Computed values

We ran HSE on Nb1 O4 Sr2 (I4/mmm) (-1% uniaxial strain along [110]) (remark: without LO-TO splitting) and found that its highest Γ-point phonon frequency is 621 cm⁻¹.
When Cu4 Pd3 Pt1 (Im-3m) is calculated with GGA-PBEsol, the atomic volume is 13.0 Å^3/atom.